## LiMgCoF6 (P42nm)
r²SCAN+U shifted to the HSE06 gap results
direct absorption onset at α = 1 μm⁻¹: 4.30 eV
calculated optical absorption onset relative to E_g: 0.01 eV
direct absorption onset at α = 10 μm⁻¹: 5.05 eV
direct absorption coefficient at 589 nm: 0.00 per μm
theoretical maximum power conversion efficiency of a 0.5 μm thick solar cell from direct absorption: 0.0 %